Calculations on Sc4Pd2In5 in P2/m with isotropic Eliashberg theory in r2SCAN yield a superconducting transition temperature from isotropic Eliashberg theory of 1.4 K.